At the r2SCAN+D3(BJ) level, In₄Te₂SeS (Cm, monoclinic) shows a mean spacing of the layers of 8.601 Å.